When Ni$_7$Al$_3$ (C2/m, No. 12) is calculated with DFT (PBEsol), the unit cell volume is 221.4 Å³ and the number of formula units Z is 2.
We ran r2SCAN meta-GGA on YMg$_2$Pt$_2$ (Cmc2$_1$, No. 36) and found that its unit cell volume is 403.4 Å³ and its number of formula units Z is 4.